Formula	Space group	System	Theory	Remark	Result
S2SiTe3Y6	C2/m	-	r2SCAN+rVV10	-	DOS at the Fermi level (SOC included) 0.37 per eV per atom
Al6Fe5Ni	Cmmm	-	r2SCAN+SOC	-	Ni orbital moment for magnetization along the a axis 0.004 Bohr magnetons; m_orb(Ni) for M ∥ b 0.005 Bohr magnetons
Ca2Pt3Sb	R-3m	-	PBEsol	-	lowest optical-branch frequency at the BZ center (negative for an imaginary mode) 69.01 cm-1; phonon-limited basal-plane resistivity at 300 K 20.63 μΩ·cm; phonon-limited electrical resistivity ρ_c at 300 K 7.285 μΩ·cm; electron-phonon coupling constant λ 0.272; electronic mean free path ℓ at 300 K 11.71 nm
Cu2Ga2Hf2NiPd	P-4m2	-	r2SCAN	-	reflectance (λ = 450 nm) 41 %; reflectance (λ = 550 nm) 44 %; reflectance (λ = 633 nm) 49 %; reflectance (λ = 650 nm) 51 %
Ge2P2Sr	R-3m	-1.5% uniaxial strain along [0001]	r2SCAN+rVV10	-	mean transverse strain ε_trans 0.285 %
PdZn6Zr2	P-3m1	-	r2SCAN	-	formation energy per atom -0.3 eV/atom
La2O9Ti3	P21	-	r2SCAN shifted to the HSE06 gap	-	static index of refraction (electronic only) 2.03; ε_∞ 4.13; real part of the complex refractive index at 589 nm 2.08; optical anisotropy Δn in the long-wavelength limit 0.089; optical anisotropy Δn (589 nm) 0.097; Abbe no. 31
As2GeK2	Ibam	Ba_K defect, in the growth that favours it most	r2SCAN+rVV10 with HSE06 band edges	-	ΔE_f(q = +1) with the Fermi energy at the VBM -0.20 eV; ΔE_f(q = 0) with the Fermi energy at the VBM 1.22 eV
MnPd7	Cmmm	-	r2SCAN	-	3d orbital population per Mn atom (occupied states) 5.4; centroid of the occupied Mn 3d PDOS (E_F = 0) -2.80 eV; 4d orbital population per Pd atom (occupied states) 9.3; centroid of the occupied Pd 4d PDOS (E_F = 0) -2.59 eV
2L-NiPS3	-	-	r2SCAN+rVV10	this method failed a lab check: work of separation	ideal work of separation 0.278 J/m²
P7Sn	P21/c	-	r2SCAN	-	stiffness matrix element C11 154 GPa; stiffness matrix element C12 6.9 GPa; stiffness matrix element C13 8.0 GPa; stiffness matrix element C22 50.1 GPa; stiffness matrix element C23 13.5 GPa; stiffness matrix element C33 53.7 GPa
Co3CuTaW	R3m	-	HSE06	-	formation energy per atom 0.0 eV/atom
FGeH5Rb2	I4mm	-	HSE06	-	theoretical E_g^dir 3.109 eV; modulus of rigidity (Hill average) 8.10 GPa; aggregate Young's modulus Y (VRH) 20.85 GPa; elastic tensor component C11 31.31 GPa; elastic tensor component C12 11.42 GPa; elastic tensor component C13 9.98 GPa
DyFe6Ga6	Immm	-	r2SCAN	-	4p orbital population per Ga atom (occupied states) 2.3; centroid of the occupied Ga 4p PDOS (E_F = 0) -3.50 eV
Zr12AgZn3	P4/mmm	-	r2SCAN	-	average partial charge on zirconium by Bader partitioning 0.49 e; average partial charge on silver by Bader partitioning -1.69 e; average partial charge on zinc by Bader partitioning -1.39 e
Ca2GaIn8	P4/mmm	-	r2SCAN	-	average partial charge on calcium by Bader partitioning 1.31 e; average partial charge on indium by Bader partitioning -0.29 e; average partial charge on gallium by Bader partitioning -0.29 e